(O2)FeF6 (P-1), 57Fe Mössbauer spectrum by r2SCAN+rVV10 -> Fe IS vs. α-Fe -0.46 mm/s, Fe Mössbauer ΔE$_Q$ -0.39 mm/s, V$_{zz}$(Fe) -2.31 ×10²¹ V/m², spin magnetic moment in the Fe atomic sphere 2.28 μB